Ti2Ni2AlBi (space group I-42d), O on Bi's site, in the growth that favours it most by r2SCAN with HSE06 band edges => formation energy E_f of the defect with charge +1 for a Fermi level at the top of the valence band 4.98 eV, formation energy E_f of the defect with charge 0 for a Fermi level at the top of the valence band 5.41 eV, formation energy E_f of the defect with charge -1 for a Fermi level at the top of the valence band 5.98 eV, formation energy E_f of the defect with charge -2 for a Fermi level at the top of the valence band 6.61 eV, formation energy E_f of the defect with charge -3 for a Fermi level at the top of the valence band 7.31 eV
β-La2WO6 (space group P2_12_12_1), substitutional Ho impurity at the La site (Ho_La), 4a (0.07, 0.08, 0.92), allowed μi giving the lowest defect ΔHf by r2SCAN with HSE06 band edges (remark: further charges may be stable) => formation energy E_f of the defect with charge 0 for a Fermi level at the top of the valence band 0.33 eV
TbSF (space group P4/nmm), substitutional vanadium impurity at the Tb site, growth conditions giving the lowest defect formation energy by r2SCAN with HSE06 band edges => formation energy E_f of the defect with charge 0 for a Fermi level at the top of the valence band 1.63 eV, formation energy E_f of the defect with charge -1 for a Fermi level at the top of the valence band 3.05 eV
Ca3Ti2O7 (space group Cmc2_1), substitutional Cl impurity at the O site (Cl_O), 8b position, fractional coordinates 0.2, 0.19, 0.52, optimal growth conditions for forming the defect by r2SCAN with HSE06 band edges (remark: further charges may be stable) => formation energy E_f of the defect with charge +1 for a Fermi level at the top of the valence band -2.68 eV
GeIrSe (space group P21), O on Se's site, site 2a at 0.34 0.26 0.94, in the growth that favours it most by r2SCAN with HSE06 band edges => formation energy E_f of the defect with charge 0 for a Fermi level at the top of the valence band 1.94 eV, formation energy E_f of the defect with charge -1 for a Fermi level at the top of the valence band 3.12 eV, formation energy E_f of the defect with charge -2 for a Fermi level at the top of the valence band 4.32 eV
Ca2Ge (space group Fm-3m), Mg on Ca's site, in the growth that favours it most by r2SCAN with HSE06 band edges => formation energy E_f of the defect with charge 0 for a Fermi level at the top of the valence band 0.49 eV
HfGe2O6 (space group C2/c), substitutional Cl impurity at the O site (Cl_O), 8f position, fractional coordinates 0.13, 0.49, 0.95, synthesis conditions most favouring the defect by r2SCAN with HSE06 band edges => formation energy E_f of the defect with charge +1 for a Fermi level at the top of the valence band -2.46 eV, formation energy E_f of the defect with charge 0 for a Fermi level at the top of the valence band 1.82 eV, formation energy E_f of the defect with charge -1 for a Fermi level at the top of the valence band 5.67 eV
brannerite-type MgV2O6 (space group C2/m), substitutional Al impurity at the Mg site (Al_Mg), growth conditions giving the lowest defect formation energy by r2SCAN with HSE06 band edges (remark: further charges may be stable) => formation energy E_f of the defect with charge +1 for a Fermi level at the top of the valence band -2.01 eV
AgAlSiSe4 (space group I-4), Al vacancy (V_Al), growth conditions giving the lowest defect formation energy by r2SCAN+rVV10 with HSE06 band edges (remark: further charges may be stable) => formation energy E_f of the defect with charge -3 for a Fermi level at the top of the valence band 5.99 eV
Mg2ZnO3 (space group P-3m1), Mg on Zn's site, in the growth that favours it most by r2SCAN with HSE06 band edges (remark: Its formation energy is below zero at every Fermi level, so either the crystal takes up this defect in bulk, or a competing phase that would limit it isn't listed) => formation energy E_f of the defect with charge 0 for a Fermi level at the top of the valence band -0.33 eV
Cu2HgSiTe3Se (space group Cm), Cu vacancy (V_Cu), growth conditions giving the lowest defect formation energy by r2SCAN+rVV10 with HSE06 band edges => formation energy E_f of the defect with charge 0 for a Fermi level at the top of the valence band 0.41 eV, formation energy E_f of the defect with charge -1 for a Fermi level at the top of the valence band 0.43 eV
SrCuSF (space group P4/nmm), native F interstitial (F_i), growth conditions giving the lowest defect formation energy by r2SCAN with HSE06 band edges (remark: further charges may be stable) => formation energy E_f of the defect with charge 0 for a Fermi level at the top of the valence band 2.17 eV, formation energy E_f of the defect with charge -1 for a Fermi level at the top of the valence band 2.74 eV